First-principles data

When electrons in the conduction band of alphaII-VO(PO4) is calculated with HSE06 + SOC (remark: The electrons are so heavy that they may hop rather than move in bands, which the calculation assumes), the maximum power factor divided by relaxation time at 300 K is 12 ×10¹⁰ W/(m K² s), the maximum power factor divided by relaxation time at 600 K is 18 ×10¹⁰ W/(m K² s) and the maximum power factor divided by relaxation time at 900 K is 17 ×10¹⁰ W/(m K² s). We ran HSE06 + SOC on p-type carriers in β-AgVO3 (Cm, no. 8) (remark: The holes are so heavy that they may hop rather than move in bands, which the calculation assumes) and found that its maximum power factor divided by relaxation time at 300 K is 10 ×10¹⁰ W/(m K² s), its maximum power factor divided by relaxation time at 600 K is 12 ×10¹⁰ W/(m K² s) and its maximum power factor divided by relaxation time at 900 K is 14 ×10¹⁰ W/(m K² s). When p-type carriers in cubic antiperovskite Ca3GeO is calculated with r2SCAN + SOC (remark: The undoped crystal's own electrons and holes change the coefficient by 10 μV/K or more up to 10¹⁹ per cm³ at 600 K and up to 10¹⁹ at 900 K, and the second set's often at heavier doping and lower temperature too. Those values hang on the gap, and on giving electrons and holes the same relaxation time. r2SCAN usually makes a gap too narrow. HSE06 gives these bands a gap of 0.44 eV), the (PF/τ)_max (300 K, abs(S) ≥ 100 μV/K) is 3.9 ×10¹⁰ W/(m K² s). We ran HSE06 + SOC on p-type carriers in GeF3 (Fm-3m, no. 225) and found that its maximum power factor divided by relaxation time at 300 K is 33 ×10¹⁰ W/(m K² s), its maximum power factor divided by relaxation time at 600 K is 56 ×10¹⁰ W/(m K² s) and its maximum power factor divided by relaxation time at 900 K is 71 ×10¹⁰ W/(m K² s). We ran r2SCAN + SOC on p-type carriers in Ca3Te2S (P-3m1, no. 164) and found that its maximum power factor divided by relaxation time at 300 K is 2.8 ×10¹⁰ W/(m K² s), its maximum power factor divided by relaxation time at 600 K is 7.2 ×10¹⁰ W/(m K² s) and its maximum power factor divided by relaxation time at 900 K is 13 ×10¹⁰ W/(m K² s). We ran HSE06 + SOC on electrons in the conduction band of ordered GeSe0.8S0.2 (C2/m, no. 12) and found that its (PF/τ)_max (300 K, abs(S) ≥ 100 μV/K) is 10 ×10¹⁰ W/(m K² s) and its (PF/τ)_max (600 K, abs(S) ≥ 100 μV/K) is 42 ×10¹⁰ W/(m K² s). When p-type carriers in Ba2HfSe2S2 (I4/mmm, no. 139) is calculated with HSE06 + SOC, the maximum power factor divided by relaxation time at 300 K is 14 ×10¹⁰ W/(m K² s), the maximum power factor divided by relaxation time at 600 K is 32 ×10¹⁰ W/(m K² s) and the maximum power factor divided by relaxation time at 900 K is 42 ×10¹⁰ W/(m K² s). When holes in Y2SiO4(CO3) (P-1) is calculated with HSE06 + SOC (remark: The holes are so heavy that they may hop rather than move in bands, which the calculation assumes), the maximum power factor divided by relaxation time at 300 K is 10 ×10¹⁰ W/(m K² s), the maximum power factor divided by relaxation time at 600 K is 9.8 ×10¹⁰ W/(m K² s) and the maximum power factor divided by relaxation time at 900 K is 9.0 ×10¹⁰ W/(m K² s). When electrons in the conduction band of Ca3MgO4 (calcium magnesium oxide) (Pmmm, no. 47) is calculated with HSE06 + SOC, the (PF/τ)_max (300 K, abs(S) ≥ 100 μV/K) is 7.2 ×10¹⁰ W/(m K² s) and the (PF/τ)_max (600 K, abs(S) ≥ 100 μV/K) is 30 ×10¹⁰ W/(m K² s). We ran HSE06 + SOC on p-type carriers in ordered Mg0.25Cd0.75Te (P-43m, no. 215) and found that its maximum power factor divided by relaxation time at 300 K is 6.4 ×10¹⁰ W/(m K² s), its maximum power factor divided by relaxation time at 600 K is 18 ×10¹⁰ W/(m K² s) and its maximum power factor divided by relaxation time at 900 K is 34 ×10¹⁰ W/(m K² s). We ran HSE06 + SOC on electrons in the conduction band of Sr(PF6)F (P-1, no. 2) and found that its maximum power factor divided by relaxation time at 300 K is 3.2 ×10¹⁰ W/(m K² s), its maximum power factor divided by relaxation time at 600 K is 9.0 ×10¹⁰ W/(m K² s) and its maximum power factor divided by relaxation time at 900 K is 16 ×10¹⁰ W/(m K² s). We ran HSE06 + SOC on electrons in the conduction band of K2Mg(H2P2O7)2·2H2O (P-1, no. 2) and found that its maximum power factor divided by relaxation time at 300 K is 3.0 ×10¹⁰ W/(m K² s), its maximum power factor divided by relaxation time at 600 K is 8.4 ×10¹⁰ W/(m K² s) and its maximum power factor divided by relaxation time at 900 K is 15 ×10¹⁰ W/(m K² s). When p-type carriers in Sb2OTe2 (C2/m, no. 12) is calculated with HSE06 + SOC, the maximum power factor divided by relaxation time at 300 K is 17 ×10¹⁰ W/(m K² s), the maximum power factor divided by relaxation time at 600 K is 31 ×10¹⁰ W/(m K² s) and the maximum power factor divided by relaxation time at 900 K is 37 ×10¹⁰ W/(m K² s). When p-type carriers in Ba3ZnON2 (P4/mmm, no. 123) is calculated with HSE06 + SOC, the (PF/τ)_max (300 K, abs(S) ≥ 100 μV/K) is 19 ×10¹⁰ W/(m K² s). When electrons in Ca3SeO6 (R-3) is calculated with r2SCAN + SOC, the maximum power factor divided by relaxation time at 300 K is 3.7 ×10¹⁰ W/(m K² s), the maximum power factor divided by relaxation time at 600 K is 10 ×10¹⁰ W/(m K² s) and the maximum power factor divided by relaxation time at 900 K is 16 ×10¹⁰ W/(m K² s). We ran HSE06 + SOC on electrons in the conduction band of LiYSe2 (lithium yttrium selenide) (R-3m, no. 166) and found that its maximum power factor divided by relaxation time at 300 K is 11 ×10¹⁰ W/(m K² s), its maximum power factor divided by relaxation time at 600 K is 31 ×10¹⁰ W/(m K² s) and its maximum power factor divided by relaxation time at 900 K is 55 ×10¹⁰ W/(m K² s). When holes in RbBrF6 (R-3m) is calculated with r2SCAN + SOC (remark: The holes are so heavy that they may hop rather than move in bands, which the calculation assumes), the maximum power factor divided by relaxation time at 300 K is 14 ×10¹⁰ W/(m K² s), the maximum power factor divided by relaxation time at 600 K is 15 ×10¹⁰ W/(m K² s) and the maximum power factor divided by relaxation time at 900 K is 13 ×10¹⁰ W/(m K² s). We ran r2SCAN + SOC on p-type carriers in LaAgTeS (R-3m, no. 166) and found that its (PF/τ)_max (600 K, abs(S) ≥ 100 μV/K) is 9.9 ×10¹⁰ W/(m K² s). We ran HSE06 + SOC on electrons in the conduction band of SrAg2SiSe4 (I222, no. 23) and found that its (PF/τ)_max (600 K, abs(S) ≥ 100 μV/K) is 5.8 ×10¹⁰ W/(m K² s) and its (PF/τ)_max (900 K, abs(S) ≥ 100 μV/K) is 17 ×10¹⁰ W/(m K² s). When electrons in Sr2InTaO6 (C2/m) is calculated with r2SCAN + SOC, the (PF/τ)_max (300 K, abs(S) ≥ 100 μV/K) is 3.1 ×10¹⁰ W/(m K² s) and the (PF/τ)_max (600 K, abs(S) ≥ 100 μV/K) is 10 ×10¹⁰ W/(m K² s). We ran r2SCAN + SOC on p-type carriers in InAsF6 (R-3, no. 148) (remark: The holes are so heavy that they may hop rather than move in bands, which the calculation assumes) and found that its maximum power factor divided by relaxation time at 300 K is 21 ×10¹⁰ W/(m K² s), its maximum power factor divided by relaxation time at 600 K is 28 ×10¹⁰ W/(m K² s) and its maximum power factor divided by relaxation time at 900 K is 30 ×10¹⁰ W/(m K² s). When electrons in BiSiTe3 (P-31m) is calculated with r2SCAN + SOC (remark: The undoped crystal's own electrons and holes change the coefficient by 10 μV/K or more up to 10¹⁸ per cm³ at 600 K and up to 10¹⁹ at 900 K, and the second set's often at heavier doping and lower temperature too. Those values hang on the gap, and on giving electrons and holes the same relaxation time. r2SCAN usually makes a gap too narrow. HSE06 gives these bands a gap of 0.34 eV), the maximum power factor divided by relaxation time at 300 K is 7.0 ×10¹⁰ W/(m K² s), the maximum power factor divided by relaxation time at 600 K is 16 ×10¹⁰ W/(m K² s) and the maximum power factor divided by relaxation time at 900 K is 25 ×10¹⁰ W/(m K² s). We ran r2SCAN + SOC on p-type carriers in Ge2OF2 (C2/m, no. 12) and found that its maximum power factor divided by relaxation time at 300 K is 18 ×10¹⁰ W/(m K² s), its maximum power factor divided by relaxation time at 600 K is 37 ×10¹⁰ W/(m K² s) and its maximum power factor divided by relaxation time at 900 K is 49 ×10¹⁰ W/(m K² s). When electrons in the conduction band of Ag2HgSnSe3S (Cm, no. 8) is calculated with r2SCAN + SOC (remark: The undoped crystal's own electrons and holes change the coefficient by 10 μV/K or more up to 10¹⁸ per cm³ at 600 K and up to 10¹⁹ at 900 K, and the second set's often at heavier doping and lower temperature too. Those values hang on the gap, and on giving electrons and holes the same relaxation time. r2SCAN usually makes a gap too narrow. HSE06 gives these bands a gap of 0.57 eV), the maximum power factor divided by relaxation time at 300 K is 0.90 ×10¹⁰ W/(m K² s), the maximum power factor divided by relaxation time at 600 K is 2.7 ×10¹⁰ W/(m K² s) and the maximum power factor divided by relaxation time at 900 K is 7.3 ×10¹⁰ W/(m K² s). We ran r2SCAN + SOC on p-type carriers in high-temperature Ru2Ge3 (remark: The undoped crystal's own electrons and holes change the coefficient by 10 μV/K or more up to 10¹⁸ per cm³ at 600 K and up to 10¹⁹ at 900 K, and the second set's often at heavier doping and lower temperature too. Those values hang on the gap, and on giving electrons and holes the same relaxation time. HSE06 gives these bands a gap of 0.78 eV) and found that its maximum power factor divided by relaxation time at 300 K is 2.9 ×10¹⁰ W/(m K² s), its maximum power factor divided by relaxation time at 600 K is 11 ×10¹⁰ W/(m K² s) and its maximum power factor divided by relaxation time at 900 K is 17 ×10¹⁰ W/(m K² s). When p-type carriers in BiVO4 (bismuth vanadium oxide) (Pbcn, no. 60) is calculated with r2SCAN + SOC, the maximum power factor divided by relaxation time at 300 K is 20 ×10¹⁰ W/(m K² s), the maximum power factor divided by relaxation time at 600 K is 40 ×10¹⁰ W/(m K² s) and the maximum power factor divided by relaxation time at 900 K is 50 ×10¹⁰ W/(m K² s). We ran r2SCAN + SOC on electrons in the conduction band of MgAl2Te4 (magnesium aluminum telluride) (I-4, no. 82) and found that its (PF/τ)_max (300 K, abs(S) ≥ 100 μV/K) is 12 ×10¹⁰ W/(m K² s). We ran HSE06 + SOC on p-type carriers in TlCdCl3 (thallium cadmium chloride) (Pnma, no. 62) and found that its maximum power factor divided by relaxation time at 300 K is 8.3 ×10¹⁰ W/(m K² s), its maximum power factor divided by relaxation time at 600 K is 16 ×10¹⁰ W/(m K² s) and its maximum power factor divided by relaxation time at 900 K is 22 ×10¹⁰ W/(m K² s). We ran r2SCAN + SOC on p-type carriers in Rb2LiAsO4 (Cmc21, no. 36) (remark: The holes are so heavy that they may hop rather than move in bands, which the calculation assumes) and found that its maximum power factor divided by relaxation time at 300 K is 12 ×10¹⁰ W/(m K² s), its maximum power factor divided by relaxation time at 600 K is 14 ×10¹⁰ W/(m K² s) and its maximum power factor divided by relaxation time at 900 K is 13 ×10¹⁰ W/(m K² s). We ran r2SCAN + SOC on electrons in MgTiSiO5 (Cc) and found that its maximum power factor divided by relaxation time at 300 K is 13 ×10¹⁰ W/(m K² s), its maximum power factor divided by relaxation time at 600 K is 25 ×10¹⁰ W/(m K² s) and its maximum power factor divided by relaxation time at 900 K is 29 ×10¹⁰ W/(m K² s). We ran r2SCAN + SOC on electrons in the conduction band of ordered Mg0.5Cd0.5Se (Cm, no. 8) and found that its maximum power factor divided by relaxation time at 300 K is 1.7 ×10¹⁰ W/(m K² s), its maximum power factor divided by relaxation time at 600 K is 4.6 ×10¹⁰ W/(m K² s) and its maximum power factor divided by relaxation time at 900 K is 8.2 ×10¹⁰ W/(m K² s). We ran r2SCAN + SOC on electrons in the conduction band of Ba2Cd2As3 (barium cadmium arsenide) (C2/m, no. 12) (remark: The undoped crystal's own electrons and holes change the coefficient by 10 μV/K or more up to 10¹⁹ per cm³ at 600 K and up to 10¹⁹ at 900 K, and the second set's often at heavier doping and lower temperature too. Those values hang on the gap, and on giving electrons and holes the same relaxation time. r2SCAN usually makes a gap too narrow. HSE06 gives these bands a gap of 0.65 eV) and found that its maximum power factor divided by relaxation time at 300 K is 5.2 ×10¹⁰ W/(m K² s), its maximum power factor divided by relaxation time at 600 K is 11 ×10¹⁰ W/(m K² s) and its maximum power factor divided by relaxation time at 900 K is 15 ×10¹⁰ W/(m K² s).